DFT results

We ran r2SCAN meta-GGA on SnAu4Sb (space group No. 12) and found that its Fermi-level density of states is 0.37 per eV per atom.
We ran r2SCAN+rVV10 on CuSrBa (space group No. 6) and found that its Fermi-level density of states is 0.59 per eV per atom.
When CoTiSc (space group No. 189) is calculated with r2SCAN meta-GGA, the Fermi-level density of states is 1.14 per eV per atom.
We ran r2SCAN meta-GGA on InCa2N (space group No. 166) and found that its Fermi-level density of states is 0.28 per eV per atom.
When Au4La3Ba (space group No. 6) is calculated with r2SCAN meta-GGA, the Fermi-level density of states is 0.91 per eV per atom.
When Ir4ZrLa2Ge3 (space group No. 115) is calculated with r2SCAN meta-GGA, the Fermi-level density of states is 0.40 per eV per atom.
We ran r2SCAN meta-GGA on Pt2NiMg (space group No. 139) and found that its Fermi-level density of states is 0.63 per eV per atom.
We ran r2SCAN meta-GGA on Ru4Ni2La3 (space group No. 2) and found that its Fermi-level density of states is 0.69 per eV per atom.